DFT results

compound, space group, functional, result
hexagonal cerium copper silicide CeCuSi, "P63/mmc, No. 194", MACE-MPA-0 (machine-learned potential), unit cell volume 119.2 Å³; number of formula units Z 2
monoclinic ScSn3C3N, "Pm, No. 6", HSE06, unit cell volume 124.9 Å³; number of atoms in the cell 8
rhombohedral intermetallic Rb2Pt2Cd, "R-3m, No. 166", r2SCAN+rVV10, "unit cell volume (hexagonal axes, Z = 3) 591.8 Å³"
AlB2-type titanium diboride, -, r2SCAN, unit cell volume 25.62 Å³; number of atoms in the cell 3